Calculated properties

According to DFT (r2SCAN), neutral V_Y in Pt1 Si1 Y1 (Pnma) (yttrium-rich environment) has a formation energy of 4.10 eV.
According to hybrid DFT (HSE06), neutral Xe_i in Ca1 La3 Se4 (Pm-3m) (32-atom cell, μi = μi(pure element)) (remark: doubtful: it includes the strain energy of another functional's geometry) has a formation energy of 6.42 eV.